Computed values

Calculations on Lu4Ni13C4 in Cmmm with r2SCAN yield a real relative permittivity (n² − k²) at 633 nm of -0.71 and an imaginary part of the dielectric constant at a wavelength of 633 nm of 19.

With r2SCAN+U, we obtain for BaFeF<sub>6</sub> in R-3m a real relative permittivity (n² − k²) at 633 nm of 3.1 and an imaginary part of the dielectric constant at a wavelength of 633 nm of 0.87.

Calculations on Na2CuAuTe2 in P-6m2 with r2SCAN+rVV10 yield a real relative permittivity (n² − k²) at 633 nm of 8.1 and an imaginary part of the dielectric constant at a wavelength of 633 nm of 3.3.

With r2SCAN, we obtain for YZnAl<sub>3</sub> in I4mm a real relative permittivity (n² − k²) at 633 nm of 0.46 and an imaginary part of the dielectric constant at a wavelength of 633 nm of 29.

With r2SCAN, we obtain for Pd<sub>7</sub>SnSb<sub>2</sub> in I4/mmm a real relative permittivity (n² − k²) at 633 nm of -7.8 and an imaginary part of the dielectric constant at a wavelength of 633 nm of 17.

Calculations on ScZr<sub>11</sub> in P6/mmm with r2SCAN yield a real relative permittivity (n² − k²) at 633 nm of -2.9 and an imaginary part of the dielectric constant at a wavelength of 633 nm of 25.

With r2SCAN, we obtain for antiperovskite SrPt<sub>3</sub>P a real relative permittivity (n² − k²) at 633 nm of 1.6 and an imaginary part of the dielectric constant at a wavelength of 633 nm of 23.

With r2SCAN, we obtain for CaMgRu<sub>2</sub>Ge<sub>2</sub> in P4mm a real relative permittivity (n² − k²) at 633 nm of 3.7 and an imaginary part of the dielectric constant at a wavelength of 633 nm of 17.

Calculations on VNiZn<sub>2</sub> in P4/mmm with r2SCAN yield a real relative permittivity (n² − k²) at 633 nm of 4.5 and an imaginary part of the dielectric constant at a wavelength of 633 nm of 23.

With r2SCAN, we obtain for Pd<sub>3</sub>PtAl<sub>3</sub>Si in R3 a real relative permittivity (n² − k²) at 633 nm of 3.5 and an imaginary part of the dielectric constant at a wavelength of 633 nm of 19.

Calculations on Y<sub>2</sub>NiRu in Amm2 with r2SCAN yield a real relative permittivity (n² − k²) at 633 nm of 0.81 and an imaginary part of the dielectric constant at a wavelength of 633 nm of 23.

With r2SCAN, we obtain for ordered Ba<sub>0.5</sub>Sr<sub>0.5</sub>RuGe in P4mm a real relative permittivity (n² − k²) at 633 nm of 3.7 and an imaginary part of the dielectric constant at a wavelength of 633 nm of 13.

With r2SCAN, we obtain for TmNi2Ge2 in #139 an imaginary part of the dielectric constant at a wavelength of 633 nm of 10.

With r2SCAN, we obtain for LaRhZn<sub>2</sub> in Cmcm a real relative permittivity (n² − k²) at 633 nm of 0.70 and an imaginary part of the dielectric constant at a wavelength of 633 nm of 18.

With r2SCAN, we obtain for Ac<sub>2</sub>RhSi<sub>3</sub> in Fmmm a real relative permittivity (n² − k²) at 633 nm of 11 and an imaginary part of the dielectric constant at a wavelength of 633 nm of 18.

Calculations on TbPdIn in P-62m with r2SCAN yield a real relative permittivity (n² − k²) at 633 nm of 1.1 and an imaginary part of the dielectric constant at a wavelength of 633 nm of 16.

With r2SCAN, we obtain for MgZrPtCu in F-43m a real relative permittivity (n² − k²) at 633 nm of 3.5 and an imaginary part of the dielectric constant at a wavelength of 633 nm of 13.

Calculations on MgZr<sub>3</sub>P<sub>4</sub> in P2/c with r2SCAN yield a real relative permittivity (n² − k²) at 633 nm of 6.1 and an imaginary part of the dielectric constant at a wavelength of 633 nm of 12.

Calculations on Ba<sub>2</sub>AgIn<sub>3</sub>Al<sub>4</sub> in P-4m2 with r2SCAN yield a real relative permittivity (n² − k²) at 633 nm of 0.01 and an imaginary part of the dielectric constant at a wavelength of 633 nm of 30.

Calculations on Sr<sub>3</sub>AuSn<sub>3</sub>Bi<sub>2</sub> in P-62m with r2SCAN+rVV10 yield a real relative permittivity (n² − k²) at 633 nm of 3.2 and an imaginary part of the dielectric constant at a wavelength of 633 nm of 16.

With r2SCAN, we obtain for Rh<sub>6</sub>IrPt in P4/mmm a real relative permittivity (n² − k²) at 633 nm of -37 and an imaginary part of the dielectric constant at a wavelength of 633 nm of 33.

With r2SCAN, we obtain for La2PtZn in P21/m a real relative permittivity (n² − k²) at 633 nm of -8.0 and an imaginary part of the dielectric constant at a wavelength of 633 nm of 11.

Calculations on YCu<sub>3</sub>Zn<sub>2</sub> in Cmmm with r2SCAN yield a real relative permittivity (n² − k²) at 633 nm of -14 and an imaginary part of the dielectric constant at a wavelength of 633 nm of 7.8.

Calculations on MoNi<sub>6</sub>Cu in P4/mmm with r2SCAN yield a real relative permittivity (n² − k²) at 633 nm of -13 and an imaginary part of the dielectric constant at a wavelength of 633 nm of 39.